Calculated properties

La₂MoC₂ in Pnma, #62 by r2SCAN meta-GGA => ε″ (interband, 0.5 eV) 34, ε″ (interband, 0.75 eV) 22, ε″ (interband, 1 eV) 20, ε″ (interband, 1.25 eV) 20, ε″ (interband, 1.5 eV) 20, ε″ (interband, 2 eV) 12